DFT results

| formula | symmetry | case | functional | result |
|---|---|---|---|---|
| IrSnTe | P21/c | - | r2SCAN | formation energy -0.41 eV/atom |
| triclinic Ga₄Ba₃O₉ | P1̄, no. 2 | - | r2SCAN | energy above hull 0.0 meV/atom; cohesive energy 5.22 eV/atom; density 5.17 g/cm³ |
| monoclinic Th₆AsSe₂S₃ | C2/m, no. 12 | - | r2SCAN | interband ε2 (3 eV) 3.1; interband ε2 (5 eV) 5.2 |
| tetragonal Y₄CO₂N | I4/mmm, no. 139 | - | r2SCAN | plasma frequency 4.10 eV; rms Fermi velocity 7.35 ×10⁵ m/s; resistivity times mean free path 21.5 ×10⁻¹⁶ Ω m²; lowest plasma frequency 3.93 eV; highest plasma frequency 4.19 eV; resistivity times mean free path along best axis 20.3 ×10⁻¹⁶ Ω m² |
| hexagonal BiPdSr | P6₃/mmc, no. 194 | - | r2SCAN+rVV10 | absorption of a small sphere in water (400 to 700 nm) 26 μm²/μm³; absorption of a small sphere in water (700 to 1350 nm) 9.3 μm²/μm³ |
| hexagonal Al₆PtSi₂ | P6̄2m, no. 189 | - | r2SCAN | electrons per atom (filled shells, Pt 5d) 9.0; band centre from the Fermi level (filled shells, Pt 5d) -5.39 eV; electrons per atom (filled shells, Al 3p) 1.9; band centre from the Fermi level (filled shells, Al 3p) -5.20 eV; electrons per atom (filled shells, Si 3p) 3.1; band centre from the Fermi level (filled shells, Si 3p) -4.14 eV |
| monoclinic InNa₂SbSe₄ | P2/m, no. 10 | Mössbauer hyperfine parameters of 121Sb | r2SCAN+rVV10 | isomer shift against InSb (Sb) -8.56 mm/s; quadrupole coupling (Sb) -0.51 mm/s; field gradient Vzz (Sb) 1.17 ×10²¹ V/m²; field gradient's asymmetry (Sb) 0.44 |
| half-Heusler SnIrNb | - | hole carriers | HSE06 with spin–orbit coupling | Seebeck coefficient at 600 K (doping 1e+18 per cm³) 743 μV/K; Seebeck coefficient at 600 K (doping 1e+19 per cm³) 545 μV/K; Seebeck coefficient at 600 K (doping 1e+20 per cm³) 350 μV/K; Seebeck coefficient at 600 K (doping 1e+21 per cm³) 177 μV/K |
| monoclinic CsAsP₂Se₇ | C2, no. 5 | - | r2SCAN+rVV10 | hole mass (along b) 1.4 m_e; hole mass (at 6° from [10−1]) 1.8 m_e; hole mass (at 23° from [101]) 2.2 m_e |
| monoclinic WSr₂BaO₆ | P2₁/c, no. 14 | - | r2SCAN | nearest neighbours (W–O) 1.92 Å; nearest neighbours (Sr–O) 2.47 Å; nearest neighbours (Ba–O) 2.54 Å |
| BaAl | I4/mmm | - | r2SCAN | volume 34.5 Å³/atom |
| cubic Al₄GdLa | F4̄3m, no. 216 | - | r2SCAN | shear modulus 57 GPa; Young's modulus 137 GPa |